Simulation summary

InZn2AgSe4 [No. 6] by vdW-DF-C09 → volume of the conventional unit cell (8 atoms) 204.5 Å³, volume per atom 25.56 Å³
half-Heusler lanthanum platinum bismuthide by PBE → unit cell volume (Z = 4) 338.9 Å³